Simulation summary

crystal; symmetry; measured; method; constant-volume heat capacity (Cv, 50 K) [J/(mol K)]; constant-volume heat capacity (Cv, 100 K) [J/(mol K)]; constant-volume heat capacity (Cv, 200 K) [J/(mol K)]; constant-volume heat capacity (Cv, 298 K) [J/(mol K)]; constant-volume heat capacity (Cv, 600 K) [J/(mol K)]; constant-volume heat capacity (Cv, 1000 K) [J/(mol K)]
barium strontium germanide (BaSrGe); Pnma; -; r2SCAN; 44.1; 64.2; 72.0; 73.5; 74.4; 74.7
Ca5Cr3O12Cl; P63; -; r2SCAN+U; 76; 197; 338; 405; 483; 508
Cs3Fe2Br9; P63/mmc; -; r2SCAN+U+rVV10; 202; 287; 330; 340; 347; 349
zinc iron vanadium oxide (Zn2Fe3VO8); C2/m; -; r2SCAN+U; 29; 98; 211; 270; 326; 340
Ba3SrN2F2; Cm; -; r2SCAN; 72.0; 134.4; 175.2; 187.2; 196.0; 198.4
Cu2HgSiS4; I-42m; -; r2SCAN; 57.6; 105.6; 157.6; 177.6; 193.6; 197.6
AgIn3As2Se2; P-4m2; -; r2SCAN+rVV10; 83.2; 143.2; 181.6; 191.2; 197.6; 198.4
Ba3Bi2; P-3m1; -; r2SCAN+rVV10; 91.0; 114.5; 122.0; 123.5; 124.5; 124.5
sillenite-type Bi12VO20; -; -; r2SCAN+U; 224; 396; 597; 693; 785; 808
ScGaTeO6; P-31c; -; r2SCAN; 14.4; 52.2; 121.5; 162.0; 205.2; 216.9
AgCoPO4; P-1; -; r2SCAN+U; 30.8; 63.0; 102.2; 124.6; 155.4; 166.6
wurtzite MgTe; P63mc; -; r2SCAN+rVV10; 18.8; 32.2; 43.6; 46.8; 49.0; 49.6
Sr2Si5N8; Pmn21; -; r2SCAN; 30; 80; 165; 228; 320; 351
strontium cerium iodide (SrCeI4); C2/c; -; r2SCAN+U; 99.6; 133.8; 145.2; 147.6; 149.4; 149.4
strontium calcium magnesium selenide (Sr2CaMgSe4); P2/m; -; r2SCAN+rVV10; 72.0; 144.8; 183.2; 192.0; 197.6; 199.2
BaAg2GeS4; I222; -; r2SCAN; 77.6; 127.2; 170.4; 184.8; 195.2; 198.4
La3GaOS5; Pnma; -; r2SCAN; 62; 139; 206; 228; 244; 247
bismuth iron oxide (Bi12FeO20); I222; -; r2SCAN+U; 221; 396; 597; 693; 785; 808
magnesium indium fluoride (MgInF5); C2/c; -; r2SCAN; 28.0; 71.4; 122.5; 145.6; 165.9; 171.5
Sn2S3; P21/m; Sn2S3 (Pnma): heat capacity = 28.711 cal/(mol K) (298 K); r2SCAN+rVV10; 37.5; 75.0; 106.5; 116.0; 122.5; 124.0
CoSb2S2O4F12; P-1; -; r2SCAN+U+rVV10; 122; 231; 351; 412; 483; 506
Cr3B7O13Br; F-43c; -; r2SCAN+U; 36; 101; 226; 324; 487; 552
intermetallic W2Ga5; P4/mbm; -; r2SCAN; 56.0; 119.0; 156.8; 165.9; 172.2; 173.6
silver bismuth fluoride (AgBi2F12); P-1; -; r2SCAN+rVV10; 94; 184; 276; 318; 357; 368
A15 Cr3Ge; -; -; r2SCAN; 12.8; 48.8; 81.6; 90.8; 97.6; 98.8
Zr2InC MAX phase; P63/mmc; -; r2SCAN; 22.0; 49.2; 74.4; 85.2; 95.6; 98.0
barium calcium rhodium oxide (Ba3CaRhO6); R-3c; -; r2SCAN; 51; 118; 199; 234; 263; 271
strontium aluminum silicide (SrAl2Si2); P-3m1; -; r2SCAN; 21.5; 58.0; 97.0; 110.5; 121.0; 123.5
Sr6HoSc(BO3)6; R-3; -; r2SCAN; 106; 266; 445; 544; 691; 752
LiEuPS4; I41/acd; -; r2SCAN; 44.8; 85.4; 130.2; 149.8; 167.3; 172.2
lithium beryllium antimonide (LiBeSb); P63mc; -; r2SCAN; 12.9; 31.5; 54.3; 63.9; 71.7; 73.8
Mn3Sb4(N2H4)2(OH)2S8; P-1; -; r2SCAN+rVV10; 136; 282; 434; 502; 604; 666